Calculated properties

Hf2 Mg1 O5 (space group Cmcm, no. 63) by SevenNet-l3i5 (machine-learned potential) -> unit cell volume (32 atoms) 431.1 Å³, volume per atom 13.47 Å³
Au2 Rh1 Ta1 (space group P4/mmm, no. 123) by DFT (PBEsol) -> unit cell volume 64.22 Å³, number of atoms in the cell 4
Br7 Pu1 Rb3 (space group Cm, no. 8) by r²SCAN+rVV10 -> unit cell volume 844.6 Å³, number of formula units Z 2
Hf1 Sb1 Sr1 (space group I4/mmm, no. 139) by DFT (r2SCAN) -> unit cell volume (Z = 4) 351.3 Å³
Bi2 Ca1 (space group Cmcm, no. 63) by DFT (r2SCAN) -> unit cell volume (Z = 4) 374.5 Å³
B1 Bi1 Ca1 S4 (space group C2/m, no. 12) by PET-OMAD-S (machine-learned potential) -> unit cell volume (Z = 4) 627.9 Å³, volume per atom 22.42 Å³
K1 Ni2 O6 Te1 (space group P2_1, no. 4) by DFT (PBE) -> unit cell volume 306.6 Å³, number of atoms in the cell 20
Ca1 Sr1 (space group Pm-3m, no. 221) by DFT (PBEsol) -> unit cell volume (2 atoms) 90.84 Å³
Ga2 In2 Se3 Te1 (space group P3m1, no. 156) by DFT (LDA) -> unit cell volume (8 atoms) 217.4 Å³
Ag1 Ge1 Ti1 (space group I4/mmm, no. 139) by DFT (PBEsol) -> unit cell volume (Z = 4) 195.9 Å³
As1 Cr1 S4 (space group C2/m, no. 12) by DFT (PBE) -> unit cell volume 596.2 Å³, number of formula units Z 4
LaScSb (space group P4/nmm) by hybrid DFT (HSE06) -> unit cell volume (Z = 2) 170.7 Å³